Compound; Symmetry; Case; Functional; Remark; Result
SrMg₅Ge₂; Immm, orthorhombic; -; r2SCAN; -; "stiffness matrix element C44 32.3 GPa; stiffness matrix element C55 41.4 GPa; stiffness matrix element C66 34.3 GPa"
Hf2S; P63/mmc; +2.4% uniaxial strain along [11-20], other dimensions held; HSE06; without LO-TO splitting; highest optical phonon frequency at Γ 315 1/cm